DFT results

| Compound | Space group | Case | Functional | Remark | Result | experiment |
|---|---|---|---|---|---|---|
| tetragonal ZnPdLaGe2 | #119 | - | r2SCAN meta-GGA | - | mean Bader charge (La) 1.52 e; mean Bader charge (Pd) -0.68 e; mean Bader charge (Zn) 0.22 e; mean Bader charge (Ge) -0.53 e | - |
| tetragonal GaHg2AgS4 | #121 | (001)-plane biaxial strain: +1% | HSE06 hybrid DFT | - | lowest optical phonon at the zone centre (negative if imaginary) 29.62 cm⁻¹ | - |
| rhombohedral Al2Co3Mo3 | #155 | under an applied pressure of 12 GPa | SG4 | - | volume 12.5 Å³/atom | - |
| monoclinic GaMgCuTe3 | #8 | - | DD-RSH-CAM with spin-orbit coupling | - | calculated band gap 1.41 eV | - |
| NaLiGeBr4 | Imma | - | r²SCAN+rVV10 | - | energy above hull 28 meV/atom; cohesive energy 3.04 eV/atom; density 3.65 g/cm³ | - |
| orthorhombic PtNiCuO4 | #74 | - | r²SCAN+U | - | largest spin moment within a sphere 1.63 μB; best other order less best altermagnet -17 meV per magnetic atom | - |
| monoclinic TiCaGe2O7 | #5 | (001)-plane biaxial strain: +0.5% | HSE06 hybrid DFT | - | volume 12.5 Å³/atom | - |
| hexagonal AlGaSc | #194 | - | r2SCAN meta-GGA | - | volume 17.7 Å³/atom | - |
| tetragonal BiYO4 | #141 | lattice parameters set to YVO4 values | mBJ | - | hole mass (harmonic mean over directions) 0.637 m_e | - |
| monoclinic CdGe2O5 | #15 | - | r2SCAN meta-GGA | - | energy of formation -1.70 eV/atom | - |
| magnetoplumbite-type Al12CaO19 | - | (10-10) face, top layer Ca (out of CaAl6O2), then O, half a plane of O, Al6O2 (out of CaAl6O2) and 2 O | r2SCAN meta-GGA | - | surface energy 2.07 J/m2 | - |
| rhombohedral TiNiCa2O6 | #148 | - | r²SCAN with spin–orbit coupling | - | valence spin splitting 0.00 meV; valence spin splitting coefficient α 0.00 eV Å; conduction spin splitting 0.00 meV; conduction spin splitting coefficient α 0.00 eV Å | - |
| layered LiCoO2 | R-3m | +2.4% uniaxial strain along [1-100] | SCAN+rVV10 | - | energy relative to the unstrained cell 5.076 meV/atom; uniaxial stress, positive in tension 8.995 GPa | - |
| cubic Sc2O3 | - | complex formed by silicon at the scandium position and silicon at the scandium position (Si_Sc–Si_Sc) | r2SCAN meta-GGA | some electrons of Si_Sc–Si_Sc(-4) may be the host's own | transition level above valence band (-2/-4) 4.55 eV | - |
| RbBe2MoF8 | R-3 | - | r²SCAN+U | - | field gradient Vzz (Rb) 6.25 ×10²¹ V/m²; field gradient's asymmetry (Rb) 0.00; quadrupole coupling size (Rb) 20.2 MHz; highest NQR line (Rb) 10.1 MHz; field gradient Vzz (Be) -0.43 ×10²¹ V/m²; field gradient's asymmetry (Be) 0.00 | - |
| 10H-SiC | P3m1 | -0.5% uniaxial strain along [0001] | r2SCAN meta-GGA | - | lowest optical phonon at the zone centre (negative if imaginary) 94.27 cm⁻¹; mean electronic relative permittivity 6.601; long-wavelength refractive index (mean over directions) 2.569; birefringence (extraordinary less ordinary index) 0.036 | unstrained SiC (4H, P63mc): refractive index 2.7 (298 K); unstrained SiC (phase not stated): size of the birefringence 0.043 (visible); unstrained SiC (α): electronic permittivity 6.7 (from n squared) |